Simulation summary

r2SCAN+rVV10 gives Ba3ZnGa (space group Cmcm, no. 63) a density of states at the Fermi level of 0.61 per eV per atom.